DFT results

monoclinic Sn2Zn2SbAs3 (001) surface [C2], outermost layer a half layer of Sb, subsurface Zn, from the bulk band edges by r²SCAN+rVV10 -> valence band maximum below the vacuum level 4.41 eV
YAsTe [Pnma], (101) surface, ending in YTe over Te, from the bulk band edges by r²SCAN+rVV10 -> valence band maximum below the vacuum level 4.23 eV
orthorhombic NaKGeO3 (110) surface [Pna21], outermost layer Na, subsurface KO, from the bulk band edges by r²SCAN -> valence band maximum below the vacuum level 4.42 eV
MgGe2I6 [C2/m], sheet, 2 layers by vdW-DF2 -> valence band maximum below the vacuum level 5.87 eV
monoclinic Ir2SnBaO6 (001) surface [C2/m] by r²SCAN -> valence band maximum below the vacuum level 1.47 eV
magnesium metagermanate ilmenite (0001) surface by r²SCAN+rVV10 -> valence band maximum below the vacuum level 5.83 eV
monoclinic CuLa3O6 (012) surface [P2/m], outermost layer O, subsurface O and LaO, from the bulk band edges by HSE -> valence band maximum below the vacuum level 6.51 eV
monoclinic Cd2MgTe3 (010) surface [Cc], 20.6 Å thick film by GGA-PBEsol -> valence band maximum below the vacuum level 5.41 eV
monoclinic WLu2O6 (001) surface [P2/c], outermost layer a half layer of Lu, subsurface 2 O, from the bulk band edges by HSE -> valence band maximum below the vacuum level 7.32 eV
cubic ScLaF6 (100) surface [Fm-3m], outermost layer F, subsurface LaScF4, from the bulk band edges by r²SCAN -> valence band maximum below the vacuum level 10.98 eV
hexagonal manganese disulfide [P63mc], 2D slab, 1 layer thick by MS1 -> valence band maximum below the vacuum level 5.64 eV
monoclinic Mo2Sn2S5Se3 [Cm], 2D slab, 2L by HISS (remark: doubtful) -> valence band maximum below the vacuum level 5.80 eV
triclinic Cs2Al2O9P2 (001) surface [P-1], outermost layer O, subsurface Cs, from the bulk band edges by r²SCAN -> valence band maximum below the vacuum level 6.72 eV
rhombohedral magnesium cyanamide (11-20) surface [R-3m], 9.8 Å thick film by BLYP -> valence band maximum below the vacuum level 5.27 eV
δ-germanium disulfide (112) surface [I41/acd], outermost layer 0.5 S (out of 5 S), subsurface Ge, 4.5 S (out of 5 S) and 3 S, from the bulk band edges by r²SCAN+rVV10 -> valence band maximum below the vacuum level 7.01 eV
SiC, P substituting for Si in a sheet, 4.17% P by HSE -> valence band maximum below the vacuum level 3.35 eV
monoclinic Ra2SiO4 (100) surface [C2/m] by r²SCAN -> valence band maximum below the vacuum level 3.19 eV
rhombohedral Ga4HgSb4Te (0001) surface [R3m], outermost layer a half layer of Hg, subsurface Te, from the bulk band edges by r²SCAN+rVV10 -> valence band maximum below the vacuum level 4.66 eV
hexagonal yttrium oxycyanamide (10-10) surface [P63/mmc], outermost layer a half layer of CN2, subsurface YO, from the bulk band edges by HSE -> valence band maximum below the vacuum level 6.67 eV
SrPdF6 [R-3m], (11-20) surface, 3.6 Å film by r²SCAN+rVV10 -> valence band maximum below the vacuum level 8.60 eV
cubic Na7O6P (110) surface [P213] by GGA-PBEsol -> valence band maximum below the vacuum level 2.84 eV
Ca2Hf3O8 [C2/m], (110) surface, ending in O over O and Ca, from the bulk band edges by HSE -> valence band maximum below the vacuum level 7.36 eV
orthorhombic ReBa2O5 (001) surface [Pnma], outermost layer Ba, subsurface O, from the bulk band edges by HSE (remark: The ionisation energy lies outside the usual range, so it may be wrong) -> valence band maximum below the vacuum level 2.31 eV